{"compound": "CuSbPCl", "space_group": "No. 156", "system": "2D sheet, 2-layer stack", "method": "LDA", "cleaving energy [J/m²]": 0.54}
{"compound": "SbScSe2Te", "space_group": "No. 160", "system": "2D sheet, 2-layer stack", "method": "PET-OMat-S+D3(BJ) (machine-learned potential)", "cleaving energy [J/m²]": 0.52}
{"compound": "Ge2Si", "space_group": "No. 139", "system": "2D sheet, 4-layer stack", "method": "rev-vdW-DF2", "cleaving energy [J/m²]": 0.76}
{"compound": "zirconium pentatelluride (ZrTe5)", "space_group": "No. 63", "system": "2D sheet, 2-layer stack", "method": "r2SCAN+D3(BJ)", "remark": "doubtful", "cleaving energy [J/m²]": 0.28}
{"compound": "zirconium molybdate (ZrMo2O8)", "space_group": "No. 164", "system": "2D sheet, 1L nanosheet", "method": "SevenNet-0+D3(BJ) (machine-learned potential)", "cleaving energy [J/m²]": 0.46}
{"compound": "BiSbTe3", "space_group": "No. 11", "system": "2D sheet, 1L nanosheet", "method": "LDA", "cleaving energy [J/m²]": 0.29}
{"compound": "HfNBr", "space_group": "Pmmn", "system": "sheet, 1 layer", "method": "PET-OMAD-S+D3(BJ) (machine-learned potential)", "cleaving energy [J/m²]": 0.40}
{"compound": "Hf3ZrSe8", "space_group": "No. 12", "system": "2D sheet, 1L nanosheet", "method": "PET-OMAD-S+D3(BJ) (machine-learned potential)", "cleaving energy [J/m²]": 0.72}
{"compound": "HfSSe", "space_group": "P2/m", "system": "sheet, 2 layers", "method": "r2SCAN+D3(BJ)", "cleaving energy [J/m²]": 0.34}
{"compound": "nickel dibromide (NiBr2)", "space_group": "No. 166", "system": "2D sheet, 3-layer stack", "method": "r2SCAN+rVV10", "cleaving energy [J/m²]": 0.24}
{"compound": "2H-lead diiodide", "system": "2D sheet, 2-layer stack", "method": "PET-MAD-S 1.6+D3(BJ) (machine-learned potential)", "cleaving energy [J/m²]": 0.19}
{"compound": "In3Ga3Se4Te2", "space_group": "No. 8", "system": "2D sheet, 2-layer stack", "method": "PET-MAD-S 1.6+D3(BJ) (machine-learned potential)", "cleaving energy [J/m²]": 0.29}
{"compound": "H4MgCdO4", "space_group": "C2/m", "system": "sheet, 1 layer", "method": "r2SCAN+D3(BJ)", "cleaving energy [J/m²]": 0.61}
{"compound": "alpha-GeSe", "space_group": "Pnma", "system": "sheet, 3 layers", "method": "rev-vdW-DF2", "cleaving energy [J/m²]": 0.50}
{"compound": "InGaSSe", "space_group": "No. 160", "system": "2D sheet, 2-layer stack", "method": "PET-MAD-S 1.6+D3(BJ) (machine-learned potential)", "cleaving energy [J/m²]": 0.32}
{"compound": "InPN2", "space_group": "No. 156", "system": "2D sheet, 3-layer stack", "method": "PBE+D3(BJ)", "remark": "doubtful", "cleaving energy [J/m²]": 0.37}